DFT results

Task: estimate the HSE result for MgZnTe₂ (Pmn2₁, #31).
Answer: longest Zn bond length in the first coordination shell 2.685 Å